Computed values

## Hg3Se2Cl2 (I2_13)
r2SCAN+rVV10 results
elastic constant (C11): 31.2 GPa
elastic constant (C12): 26.1 GPa
elastic constant (C44): 10.7 GPa

## Ca3PN(110) [Pm-3m]/Bi2OS2(001) [P4/nmm] stack
r2SCAN+rVV10 results
work of separation: 0.77 J/m²
shortest distance across: 2.80 Å